Computed values

Formula	Symmetry	Method	Result
monoclinic Ag1 F6 Mg1 Pd1	#15	r2SCAN shifted to the HSE06 gap	refractive index at 589 nm (along b) 1.70; refractive index at 589 nm (at 28° from a) 1.98; refractive index at 589 nm (at 29° from c) 2.29
monoclinic Ag1 Sr1 Te3 Y1	#11	r2SCAN+rVV10 shifted to the HSE06 gap	refractive index at 589 nm (at 23° from c) 3.12; refractive index at 589 nm (at 37° from a) 3.18; refractive index at 589 nm (along b) 3.20
TlTaSi3O9	P-6c2	r2SCAN shifted to the HSE06 gap	refractive index at 589 nm (across c) 1.79; refractive index at 589 nm (along c) 1.80
monoclinic Mn1 O6 Sc2 Ti1	#14	r2SCAN+U shifted to the HSE06 gap	refractive index at 589 nm (nearly perpendicular to the ab plane) 2.22; refractive index at 589 nm (at 8° from a) 2.35; refractive index at 589 nm (along b) 2.38
orthorhombic Co1 O8 Sb1 Sr4	#65	r2SCAN+U shifted to the HSE06 gap	refractive index at 589 nm (along a) 1.93; refractive index at 589 nm (along b) 2.10; refractive index at 589 nm (along c) 1.93
rhombohedral Ce(HCO2)3	#160	r2SCAN+U shifted to the HSE06 gap	refractive index at 589 nm (across c) 1.68; refractive index at 589 nm (along c) 1.66
orthorhombic CoV2O6·2H2O	#62	r2SCAN+U shifted to the HSE06 gap	refractive index at 589 nm (along a) 1.85; refractive index at 589 nm (along b) 2.12; refractive index at 589 nm (along c) 2.01
Fr2HBr	R-3m	r2SCAN+rVV10 shifted to the HSE06 gap	refractive index at 589 nm (across c) 1.75; refractive index at 589 nm (along c) 1.76